Computed values

* rhombohedral CaHfS3O12 [R3c, No. 161]: r²SCAN elastic constant (C11) 100 GPa, elastic constant (C12) 48.4 GPa, elastic constant (C13) 72.3 GPa, elastic constant (C33) 81.1 GPa, elastic constant (C44) 48.3 GPa, elastic constant (C14) -19.2 GPa
* MnCoSi1−xGex (x = 0.75) [Pnma, No. 62], random substitutional alloy: r²SCAN volume 13 Å³/atom
* trigonal Ni2Te [P-3m1, No. 164]: r²SCAN+rVV10 interband ε2 (3 eV) 8.6, interband ε2 (5 eV) 7.6
* orthorhombic gallium vanadate (GaVO4) [Pnc2, No. 30]: r²SCAN bulk modulus 199 GPa
* cubic Co3Ac4NaO12 [Im-3, No. 204]: r²SCAN+U field gradient Vzz (Na) 0.00 ×10²¹ V/m², field gradient Vzz (Co) -14.6 ×10²¹ V/m², field gradient's asymmetry (Co) 0.79, quadrupole coupling size (Co) 148 MHz, highest NQR line (Co) 29.6 MHz, field gradient Vzz (Ac) 3.46 ×10²¹ V/m²
* B-tantalum pentoxide, Al_i, at the defect's most favorable μ limit: r²SCAN with HSE06 band edges (remark: further charges may be stable) formation energy with Fermi level in mid gap -3.70 eV
* orthorhombic PaPtKS3 [Cmcm, No. 63]: r²SCAN + SOC valence spin splitting 0.00 meV, valence spin splitting coefficient α 0.00 eV Å, conduction spin splitting 0.00 meV, conduction spin splitting coefficient α 0.00 eV Å
* monoclinic IrNa4SbO6 [C2, No. 5]: HSE06 calculated least direct gap 3.04 eV, calculated band gap with spin-orbit coupling 2.56 eV, calculated least direct gap with spin-orbit coupling 2.79 eV